Calculated properties

According to r2SCAN with HSE06 band edges, the Pd self-interstitial (Pd_i) in Na2PdO2 in Immm, no. 71 (under the most favorable growth conditions for the defect) (remark: further charges may be stable) has a formation energy with Fermi level at valence band top (charge 0) of 3.24 eV.
At the r2SCAN with HSE06 band edges level, Be-site Al (AlBe) in Ag2BeGeS4 in I-4, no. 82 (under the most favorable growth conditions for the defect) shows a formation energy with Fermi level at valence band top (charge +1) of -0.92 eV, a formation energy with Fermi level at valence band top (charge -1) of 3.69 eV, a formation energy with Fermi level at valence band top (charge -2) of 6.43 eV and a formation energy with Fermi level at valence band top (charge -3) of 9.12 eV.
At the r2SCAN with HSE06 band edges level, La on Cu's site in LaCuOS in P4/nmm (in the growth that favours it most) (remark: further charges may be stable) shows a formation energy with Fermi level at valence band top (charge -1) of 8.72 eV.
At the r2SCAN with HSE06 band edges level, Al-site Mg (MgAl) in Cu2GaAlSe2S2 in C2, no. 5 (under the most favorable growth conditions for the defect) shows a formation energy with Fermi level at valence band top (charge 0) of 0.95 eV and a formation energy with Fermi level at valence band top (charge -1) of 1.05 eV.
At the r2SCAN+rVV10 with HSE06 band edges level, an Ag monovacancy (VAg) in Ag2GeTe2S in Cmc21, no. 36 (under the most favorable growth conditions for the defect) shows a formation energy with Fermi level at valence band top (charge 0) of 0.47 eV and a formation energy with Fermi level at valence band top (charge -1) of 0.52 eV.
At the r2SCAN with HSE06 band edges level, Ge-site C (CGe) in half-Heusler TiPtGe in F-43m, no. 216 (under the most favorable growth conditions for the defect) (remark: further charges may be stable) shows a formation energy with Fermi level at valence band top (charge +1) of 4.49 eV, a formation energy with Fermi level at valence band top (charge 0) of 4.44 eV, a formation energy with Fermi level at valence band top (charge -2) of 7.13 eV, a formation energy with Fermi level at valence band top (charge -3) of 8.14 eV and a formation energy with Fermi level at valence band top (charge -4) of 9.35 eV.
According to r2SCAN with HSE06 band edges, Ca-site vanadium in Ca2B6O11 in P21/c, no. 14 (4e site at (0.42, 0.16, 0.64), most favorable growth conditions for the defect) has a formation energy with Fermi level at valence band top (charge -3) of 19.47 eV.
At the r2SCAN+rVV10 with HSE06 band edges level, F-site S (SF) in C32H28F6N8O4Zn in P-1, no. 2 (2i, frac. coords. 0.5 1.0 0.66, atomic μ fixed by the host's decomposition phases) shows a formation energy with Fermi level at valence band top (charge 0) of 1.42 eV and a formation energy with Fermi level at valence band top (charge -1) of 3.64 eV.
According to r2SCAN with HSE06 band edges, the Ag self-interstitial (Ag_i) in Ag3NSeO3 in R3c, no. 161 (chemical potential limit: equilibrium with host decomposition phases) has a formation energy with Fermi level at valence band top (charge 0) of 1.88 eV.
According to r2SCAN with HSE06 band edges, B-site Al (AlB) in CaMgB14 in Imma, no. 74 (Wyckoff 16j, (x, y, z) = (0.16, 0.06, 0.84), defect E_f minimized over growth conditions) has a formation energy with Fermi level at valence band top (charge +2) of 4.07 eV, a formation energy with Fermi level at valence band top (charge +1) of 3.42 eV and a formation energy with Fermi level at valence band top (charge 0) of 3.89 eV.